First-principles data

Rh3NbTi2 [P4/mmm, tetragonal]; PBEsol+DMFT; Sommerfeld coefficient 19.326 mJ/(mol K²)
Cu3Ni2Pt [Pm, monoclinic]; PBEsol+DMFT; Sommerfeld coefficient 18.210 mJ/(mol K²)
Ti5Ru6As, (001) film, about 13 Å thick (on the ordered crystal's own axes), with Hf for the outermost Ti; PBEsol+DMFT; Sommerfeld coefficient 19.50 mJ/(mol K²)
InRuSc2 [P4/mmm, tetragonal], at a pressure of 1.5 GPa; PBEsol+DMFT; Sommerfeld coefficient 3.160 mJ/(mol K²)
FeRuP2 [Pmc2_1, orthorhombic]; PBEsol+DMFT; Sommerfeld coefficient 8.164 mJ/(mol K²)
Sn2AlCo2 [P-3m1, trigonal]; PBEsol+DMFT; Sommerfeld coefficient 5.240 mJ/(mol K²)
NiRuSc2 [P4/mmm, tetragonal]; PBEsol+DMFT; Sommerfeld coefficient 3.672 mJ/(mol K²)
NbSe2 [R3m, rhombohedral]; PBEsol+DMFT; Sommerfeld coefficient 5.919 mJ/(mol K²); vs experiment: NbSe2 (P63/mmc): Sommerfeld coefficient = 20.49 mJ/(mol K²)
Zn3Co [I4/mmm, tetragonal]; PBEsol+DMFT; Sommerfeld coefficient 8.064 mJ/(mol K²)
Rh2CoSb [I4/mmm]; PBEsol+DMFT; Sommerfeld coefficient 72.72 mJ/(mol K²)
AlNi6Cr [P4/mmm, tetragonal]; PBEsol+DMFT; Sommerfeld coefficient 52.880 mJ/(mol K²)
AlPt2Ti [Fm-3m, cubic]; PBEsol+DMFT; Sommerfeld coefficient 8.112 mJ/(mol K²)
Al2Mo [I4/mmm, tetragonal]; PBEsol+DMFT; Sommerfeld coefficient 8.277 mJ/(mol K²)
RhLaAsF [P4/nmm, tetragonal]; PBEsol+DMFT; Sommerfeld coefficient 5.264 mJ/(mol K²)
CaF2-type NiSi2, uniaxial [110] strain of +3%; PBEsol+DMFT; Sommerfeld coefficient 2.118 mJ/(mol K²)
AlCo7 [Fm-3m, cubic], ε_biax = +1.6% in the (001) plane, all other strains zero; PBEsol+DMFT; Sommerfeld coefficient 97.76 mJ/(mol K²)
Al3CuTi2 [P6_3/mmc, hexagonal]; PBEsol+DMFT; Sommerfeld coefficient 17.214 mJ/(mol K²)
(10-10) Ni2H surface [P-3m1, trigonal], 10.9-Å-thick slab; PBEsol+DMFT; Sommerfeld coefficient 28.110 mJ/(mol K²)
Al3Rh3PtCo [P4mm, tetragonal]; PBEsol+DMFT; Sommerfeld coefficient 14.592 mJ/(mol K²)
SnFe3 [P6_3/mmc, hexagonal]; PBEsol+DMFT; Sommerfeld coefficient 143.00 mJ/(mol K²)
NiAg6 [R-3m]; PBEsol+DMFT; Sommerfeld coefficient 11.396 mJ/(mol K²)
WMoRuCo5 [Amm2]; PBEsol+DMFT; Sommerfeld coefficient 25.560 mJ/(mol K²)
MnCo2Al2Ga2 [P4/mmm], 2 + 2 superlattice; PBEsol+DMFT; Sommerfeld coefficient 39.620 mJ/(mol K²)
ordered ZrVGe0.5Si0.5 [P4mm, tetragonal]; PBEsol+DMFT; Sommerfeld coefficient 3.903 mJ/(mol K²)
SnInRu2 [P4/mmm, tetragonal]; PBEsol+DMFT; Sommerfeld coefficient 3.944 mJ/(mol K²)
GaTiCa [P4/nmm, tetragonal]; PBEsol+DMFT; Sommerfeld coefficient 7.452 mJ/(mol K²)
CoZrGe [P4/nmm, tetragonal]; PBEsol+DMFT; Sommerfeld coefficient 8.901 mJ/(mol K²)
Nb4AlGeC2 [P-6m2]; PBEsol+DMFT; Sommerfeld coefficient 6.784 mJ/(mol K²)
MoCaAsO6 [P312, trigonal]; PBEsol+DMFT; Sommerfeld coefficient 25.938 mJ/(mol K²)
Ga2IrRu [P4/mmm, tetragonal]; PBEsol+DMFT; Sommerfeld coefficient 2.924 mJ/(mol K²)
VCu [Pm-3m]; PBEsol+DMFT; Sommerfeld coefficient 7.782 mJ/(mol K²)
Mo2Si3C5 [R3m, rhombohedral], ε_biax = +2% in the (0001) plane; PBEsol+DMFT; Sommerfeld coefficient 9.15 mJ/(mol K²)